Calculated properties

| crystal | symmetry | system | functional | pair binding energy (isolated defects minus complex) for In_{Cd}• + Na_{Cd}′ ⇌ (In_{Cd}–Na_{Cd})× [eV] |
|---|---|---|---|---|
| zinc-blende CdTe | F-43m | In on Cd's site next to Na on Cd's site | r2SCAN | 0.31 |